Within rigid-ion Morse (force field), MgZn2O3 (P3m1) is found to have a cell volume V (Z = 1) of 70.82 Å³ and a volume per atom of 11.80 Å³. HfPdS4 (P2/m) was studied in rev-vdW-DF2, where its cell volume (Z = 1) equals 121.4 Å³. Within PET-OMat-S (machine-learned potential), ZrTiW2C3 (Cm) is found to have a cell volume V (14 atoms) of 171.4 Å³ and a volume per atom of 12.24 Å³. WSb6O12 (R-3) was studied in r²SCAN, where its unit cell volume (hexagonal axes, Z = 3) equals 943.9 Å³ and its volume per atom equals 16.56 Å³.